First-principles data

Task: estimate the DFT (r2SCAN) result for TaCoCuAl (space group F-43m).
Answer: unsigned on-site spin magnetic moment (Co, w/ SOC) 0.82 Bohr magnetons

Q: What does r²SCAN+rVV10 give for LaPuBr5 (space group P2_1/m)?
A: The unsigned on-site spin magnetic moment (Pu, w/ SOC) is 5.08 Bohr magnetons and the net μ_spin (SOC) is 5.86 μB per formula unit.

Q: What does r²SCAN+rVV10 give for Cs3Ce2ThS6 (space group C2/m)?
A: The unsigned on-site spin magnetic moment (Ce, w/ SOC) is 1.06 Bohr magnetons.

Task: estimate the r²SCAN+rVV10 result for Eu2SeI2 (space group R-3m).
Answer: unsigned on-site spin magnetic moment (Eu, w/ SOC) 6.84 Bohr magnetons and net μ_spin (SOC) 13.96 μB per formula unit

Q: What does r²SCAN+U give for Li4CrW3O12 (space group P1)?
A: The unsigned on-site spin magnetic moment (Cr, w/ SOC) is 2.38 Bohr magnetons.

Q: What does DFT (r2SCAN) give for FrNaHgF6 (space group P312)?
A: The unsigned on-site spin magnetic moment (Hg, w/ SOC) is 0.57 Bohr magnetons and the unsigned on-site spin magnetic moment (F, w/ SOC) is 0.23 Bohr magnetons.

Q: What does r²SCAN+rVV10 give for K2PuCl5 (space group Pnma)?
A: The unsigned on-site spin magnetic moment (Pu, w/ SOC) is 4.56 Bohr magnetons and the net μ_spin (SOC) is 4.86 μB per formula unit.

Q: What does DFT (r2SCAN) give for GdReH9 (space group P6_3/mmc)?
A: The unsigned on-site spin magnetic moment (Gd, w/ SOC) is 6.86 Bohr magnetons.

Task: estimate the r²SCAN+rVV10 result for RbCuCrTe2S (space group P2_1/m).
Answer: unsigned on-site spin magnetic moment (Cr, w/ SOC) 2.79 Bohr magnetons and net μ_spin (SOC) 2.74 μB per formula unit

Q: What does r²SCAN+U give for CoU2O6 (space group P321)?
A: The unsigned on-site spin magnetic moment (Co, w/ SOC) is 2.61 Bohr magnetons, the unsigned on-site spin magnetic moment (U, w/ SOC) is 0.87 Bohr magnetons and the net μ_spin (SOC) is 1.00 μB per formula unit.

Q: What does r²SCAN+U+rVV10 give for CsTl2TiBr6 (space group C2/m)?
A: The unsigned on-site spin magnetic moment (Ti, w/ SOC) is 0.88 Bohr magnetons.

Q: What does DFT (r2SCAN) give for La8Co2Ir (space group C2/m)?
A: The unsigned on-site spin magnetic moment (Co, w/ SOC) is 0.37 Bohr magnetons.

Task: estimate the r²SCAN+rVV10 result for Cs3Bi2NpS6 (space group C2/m).
Answer: unsigned on-site spin magnetic moment (Np, w/ SOC) 3.50 Bohr magnetons

Task: estimate the DFT (r2SCAN) result for La5Co2Pt (space group I4/mcm).
Answer: unsigned on-site spin magnetic moment (Co, w/ SOC) 0.61 Bohr magnetons

Task: estimate the DFT (r2SCAN) result for Ti3Rh2IrGa3 (space group P-62m).
Answer: unsigned on-site spin magnetic moment (Ti, w/ SOC) 0.39 Bohr magnetons and net μ_spin (SOC) 0.53 μB per formula unit

Task: estimate the DFT (r2SCAN) result for half-Heusler MnPtSn (space group F-43m).
Answer: unsigned on-site spin magnetic moment (Mn, w/ SOC) 4.08 Bohr magnetons and net μ_spin (SOC) 3.95 μB per formula unit